First-principles data

[SevenNet-l3i5 (machine-learned potential)] TaVC [R3m, rhombohedral]: volume of the unit cell (hexagonal axes, Z = 3) = 114.0 Å³
[SevenNet-0 (machine-learned potential)] LaRb3F6 [C2/m, monoclinic]: unit-cell volume (20 atoms) = 475.7 Å³, volume per atom = 23.79 Å³
[r2SCAN] MnPd7As2 [I4/mmm]: cell volume = 319.8 Å³, number of formula units Z = 2, volume per atom = 15.99 Å³
[optB88-vdW] Hg4CdSe2STe2 [Cm, monoclinic]: cell volume V (20 atoms) = 637.7 Å³, volume per atom = 31.89 Å³
[LDA] Hf2S [P-3m1]: unit cell volume (3 atoms) = 55.12 Å³, volume per atom = 18.37 Å³
[LDA] Pb2Pt [Fm-3m, cubic]: volume of the unit cell = 298.0 Å³, number of atoms in the cell = 12, volume per atom = 24.83 Å³
[r2SCAN] silver metaantimonate [P-1, triclinic]: conventional cell volume = 138.9 Å³, number of atoms in the cell = 10
[WC] ZnCdTe2 [P3m1, trigonal]: cell volume V = 124.6 Å³, number of formula units Z = 1
[r2SCAN+rVV10] BeAg2SiS4 [I-4, tetragonal]: unit-cell volume = 301.8 Å³, number of formula units Z = 2, volume per atom = 18.86 Å³
[PBE] beryllia [F-43m, cubic]: unit cell volume = 55.79 Å³, number of formula units Z = 4
[PET-OMat-S (machine-learned potential)] calcite-type zinc(II) carbonate: unit cell volume (hexagonal axes) = 294.4 Å³, number of formula units Z = 6
[PBE] Ti3Si3N8 [P-6, hexagonal]: cell volume V (Z = 1) = 173.4 Å³, volume per atom = 12.39 Å³